Within r²SCAN, of the electrons alone, at long wavelengths, Po₃TeO₉ (R3̄) is found to have an optical anisotropy Δn of 0.195 and a RI of 2.346.
Rb₂KLuF₆ (P2₁/c) was studied in r²SCAN, of the electrons alone, at long wavelengths, where its optical anisotropy Δn equals 0.004 and its RI equals 1.425.
Within r²SCAN, of the electrons alone, rhombohedral Bi₂Se₃ (R3̄m) is found to have an optical anisotropy Δn of 0.950 and a RI of 3.910.
Within HSE06, of the electrons alone, at long wavelengths, LiTaO2 (P63/mmc) is found to have an optical anisotropy Δn of 1.133 and a RI of 2.673.
Within r²SCAN, of the electrons alone, at long wavelengths, CuAlGe₂As₄ (I4̄) is found to have an optical anisotropy Δn of 0.066 and a RI of 3.890.
K2Na(BF4)3 (P-3c1) was studied in r²SCAN, of the electrons alone, at long wavelengths, where its optical anisotropy Δn equals 0.005 and its RI equals 1.314.
Within r²SCAN, of the electrons alone, at long wavelengths, Be₂Os(CN)₆ (P3̄m1) is found to have an optical anisotropy Δn of 0.233 and a RI of 1.697.
Within r²SCAN, of the electrons alone, ZnWO₄ (P2/c) is found to have an optical anisotropy Δn of 0.156 and a RI of 2.223. Experimentally, ZnWO4 (P2/c) has a refractive index of 2.19 (single crystal, at 633 nm).
Within HSE06, of the electrons alone, at long wavelengths, TlLaO2 (R-3m) is found to have an optical anisotropy Δn of 0.092 and a RI of 2.344.
Within r²SCAN, of the electrons alone, at long wavelengths, MoPo3O9 (R-3) is found to have an optical anisotropy Δn of 0.223 and a RI of 2.563.
AlVO₄ (C2/m) was studied in r²SCAN, of the electrons alone, at long wavelengths, where its optical anisotropy Δn equals 0.305 and its RI equals 2.179.
NaGaTe₂ (I4/mcm) was studied in r²SCAN, of the electrons alone, at long wavelengths, where its optical anisotropy Δn equals 0.481 and its RI equals 2.891.